Q: What does r2SCAN+rVV10 give for tetragonal TaCs2I5Cl (I4mm, tetragonal)?
A: The volume of the unit cell is 734.2 Å³ and the number of atoms in the cell is 18.